Computed values

| Formula | Theory | Remark | Vibrational entropy (300 K) [k_B per atom] | Phonon zero-point energy [meV atom⁻¹] |
|---|---|---|---|---|
| a-ZrTiFeNi (atomic ratio Zr:Ti:Fe:Ni = 54:21:18:7) | r²SCAN | a learned potential made the glass | 4.43 | 27.4 |
| melt-quenched amorphous GaSbSeS (atomic ratio Ga:Sb:Se:S = 29:18:29:24) | r2SCAN+rVV10 | a learned potential made the glass | 4.43 | 31.0 |
| melt-quenched amorphous Zn24.7In10.8Ga9.4O55.1 | r2SCAN+rVV10 | a learned potential made the glass | 2.72 | 61.0 |
| melt-quenched amorphous Ti26Zr7.3O66.7 | r2SCAN+rVV10 | a learned potential made the glass | 2.08 | 73.4 |
| a-ZrCu (atomic ratio Zr:Cu = 67:33) | r²SCAN | a learned potential made the glass | 4.59 | 25.6 |
| melt-quenched amorphous Hf21Zr12.3O66.7 | r2SCAN+rVV10 | a learned potential made the glass | 2.37 | 67.7 |
| melt-quenched amorphous SiAsTe (atomic ratio Si:As:Te = 10:15:75) | r2SCAN+rVV10 | a learned potential made the glass | 5.65 | 22.1 |
| melt-quenched amorphous Si25.3Al9.7B2.2O51.5N11.3 | r2SCAN+rVV10 | a learned potential made the glass | 1.56 | 104 |
| melt-quenched amorphous In34.8Si4.3O60.9 | r2SCAN+rVV10 | a learned potential made the glass | 2.61 | 65.1 |
| melt-quenched amorphous Nb20.9Ti6.2Pb4.1O68.8 | r2SCAN+rVV10 | a learned potential made the glass | 2.45 | 69.6 |
| melt-quenched amorphous SbTe (atomic ratio Sb:Te = 31:69) | r2SCAN+rVV10 | a learned potential made the glass | 6.16 | 16.3 |
| amorphous Hf54Y24Al11Ti11 oxide | r2SCAN+rVV10 | a learned potential made the glass | 2.35 | 68.8 |
| amorphous Si₀.₁₃Sb₀.₅₁Te₀.₃₆ | r2SCAN+rVV10 | a learned potential made the glass | 5.51 | 22.7 |
| amorphous Si48Se29Te23 | r2SCAN+rVV10 | a learned potential made the glass | 3.99 | 41.1 |
| melt-quenched amorphous Si29.1Al3.5Mg2.1O65.4 | r2SCAN+rVV10 | a learned potential made the glass | 1.71 | 102 |
| melt-quenched amorphous Si23P7Sr3.3O66.7 | r2SCAN+rVV10 | a learned potential made the glass; the cells have voids | 1.85 | 102 |
| amorphous Fe65P18Sc11C6 | r²SCAN | a learned potential made the glass | 3.33 | 42.6 |
| melt-quenched amorphous Sn21.4Zn14.5Zr2.3O61.8 | r2SCAN+rVV10 | a learned potential made the glass | 2.48 | 65.3 |
| melt-quenched amorphous Al30.5Si6.6Sr2O60.9 | r2SCAN+rVV10 | a learned potential made the glass | 1.67 | 92.2 |
| melt-quenched amorphous Hf25.9Sr11.1O63 | r2SCAN+rVV10 | a learned potential made the glass | 2.72 | 61.9 |
| melt-quenched amorphous GeTeSe (atomic ratio Ge:Te:Se = 5:85:10) | r2SCAN+rVV10 | a learned potential made the glass | 6.12 | 17.3 |
| melt-quenched amorphous Zr16.3Sc7.8Hf6.4Al5O64.5 | r2SCAN+rVV10 | a learned potential made the glass | 2.18 | 71.0 |
| melt-quenched amorphous Sn26Si3.9W2.6O67.5 | r2SCAN+rVV10 | a learned potential made the glass | 2.29 | 73.8 |
| melt-quenched amorphous GeTeSe (atomic ratio Ge:Te:Se = 49:33:18) | r2SCAN+rVV10 | a learned potential made the glass | 5.26 | 22.7 |
| amorphous Hf56Al20Zr17Nb7 oxide | r2SCAN+rVV10 | a learned potential made the glass | 2.25 | 72.1 |
| melt-quenched amorphous Zr16Bi8W8O68 | r2SCAN+rVV10 | a learned potential made the glass | 2.65 | 66.2 |
| melt-quenched amorphous GeAsSe (atomic ratio Ge:As:Se = 13:47:40) | r2SCAN+rVV10 | a learned potential made the glass | 4.75 | 27.9 |
| melt-quenched amorphous GeSe (atomic ratio Ge:Se = 33:67) | r2SCAN+rVV10 | a learned potential made the glass | 4.77 | 28.7 |
| melt-quenched amorphous Si19.3B12.6Mg5.2O62.8 | r2SCAN+rVV10 | a learned potential made the glass | 1.71 | 109 |
| melt-quenched amorphous In19.5Ga11.4Zn11.4O57.7 | r2SCAN+rVV10 | a learned potential made the glass | 2.65 | 62.2 |
| melt-quenched amorphous Si35.1B2.2O40.7N21.9 | r2SCAN+rVV10 | a learned potential made the glass; the cells have voids | 1.46 | 109 |
| melt-quenched amorphous SiC:H (31 at.% Si, 35 at.% C and 34 at.% H, 2.326 g/cm3) | r2SCAN+rVV10 | a learned potential made the glass | 0.967 | 164 |